DFT results

We ran DFT-HSE06 on PdKF3 (Pm-3m) and found that its unit-cell volume is 79.05 Å³ and its number of formula units Z is 1.

We ran rSCAN on Zn2AgHf (F-43m) and found that its volume of the unit cell is 263.8 Å³ and its number of atoms in the cell is 16.

When AcRbS2 (P6_3/mmc) is calculated with DFT-r2SCAN, the volume of the unit cell (8 atoms) is 265.1 Å³.

When C9H9Br3N2O3 (P-1) is calculated with r2SCAN+rVV10, the conventional cell volume (Z = 2) is 609.4 Å³.

We ran DFT-r2SCAN on Ti4NbMo3Fe4 (P2/m) and found that its volume of the unit cell is 175.1 Å³, its number of formula units Z is 1 and its volume per atom is 14.59 Å³.

We ran DFT-r2SCAN on AgI (Pmmn) and found that its volume of the conventional unit cell (Z = 6) is 414.1 Å³.

We ran r2SCAN+rVV10 on layered MoLiO2 (R-3m) and found that its volume of the unit cell (hexagonal axes, Z = 3) is 105.6 Å³ and its volume per atom is 8.800 Å³.

We ran DFT-r2SCAN on PdLa4O7 (C2/m) and found that its unit-cell volume (Z = 2) is 370.5 Å³ and its volume per atom is 15.44 Å³.